| Formula | Symmetry | Method | Plasma energy [eV] | vF,rms [×10⁵ m/s] | Bulk resistivity × electron mean free path [×10⁻¹⁶ Ω m²] | Lowest Drude plasma frequency [eV] | Plasma frequency along the direction where it is highest [eV] | ρλ product along the best axis [×10⁻¹⁶ Ω m²] |
|---|---|---|---|---|---|---|---|---|
| orthorhombic Bi1 Mg3 Rh1 | #51 | r2SCAN | 4.96 | 8.68 | 18.5 | 4.08 | 6.07 | 13.8 |